crystal  symmetry  system  functional  calculated energy gap [eV]
PbSnSe2  -  2D form, two layers, turned 180°, Pb over a deeper Se  HISS  0.00
BeMnPaO5  C2/c  -  HSE06  3.83